{"compound": "triclinic Co4Al11", "space_group": "P-1, no. 2", "method": "r2SCAN meta-GGA", "elastic constant (C11) [GPa]": 269, "elastic constant (C12) [GPa]": 75.0, "elastic constant (C13) [GPa]": 92.2, "elastic constant (C22) [GPa]": 234, "elastic constant (C23) [GPa]": 91.7, "elastic constant (C33) [GPa]": 222}
{"compound": "monoclinic Bi4SSeTe4", "space_group": "Cm, no. 8", "method": "rVV10", "volume [Å³ per atom]": 33}
{"compound": "orthorhombic CoZnGa4", "space_group": "Ibam, no. 72", "method": "r2SCAN meta-GGA", "absorption of a small sphere in water (400 to 700 nm) [μm²/μm³]": 11, "absorption of a small sphere in water (700 to 1350 nm) [μm²/μm³]": 3.7}
{"compound": "monoclinic KMn2InBr6", "space_group": "C2/c, no. 15", "method": "r2SCAN+U+rVV10", "quadrupole coupling size (Mn) [MHz]": 31.9, "highest NQR line (Mn) [MHz]": 8.95, "field gradient Vzz (In) [×10²¹ V/m²]": -1.43, "field gradient's asymmetry (In)": 0.51, "quadrupole coupling size (In) [MHz]": 26.6, "highest NQR line (In) [MHz]": 4.35}